Calculated properties

rhombohedral ordered In₀.₅Ga₀.₅N (R3m, no. 160) was studied in DFT (PBEsol), where its unit cell volume (hexagonal axes, 12 atoms) equals 160.9 Å³.
tetragonal HgMg₃Te₄ (I-42m, no. 121) was studied in r2SCAN+rVV10, where its unit cell volume equals 538.9 Å³ and its number of formula units Z equals 2.
Within r2SCAN meta-GGA, monoclinic Pt₂Ir (C2/m, no. 12) is found to have a unit cell volume of 89.49 Å³ and a number of atoms in the cell of 6.
Within r2SCAN+rVV10, triclinic C₁₂H₂₀Cl₈N₂Ni₃O₂ (P-1, no. 2) is found to have a unit cell volume (47 atoms) of 547.1 Å³.
tetragonal AlGa₂Sb₃ (I-4m2, no. 119) was studied in PET-OMAD-S (machine-learned potential), where its unit cell volume equals 344.6 Å³, its number of atoms in the cell equals 12 and its volume per atom equals 28.72 Å³.
monoclinic Sn₃Ba₂O₈ (C2/m, no. 12) was studied in r2SCAN+U, where its unit cell volume (26 atoms) equals 421.7 Å³.
Within sX-LDA, tetragonal ZrNaRb₂OF₅ (I4mm, no. 107) is found to have a unit cell volume (Z = 2) of 305.3 Å³.
monoclinic GaIn₂AsPSb (Cm, no. 8) was studied in SOGGA, where its unit cell volume (12 atoms) equals 322.6 Å³ and its volume per atom equals 26.88 Å³.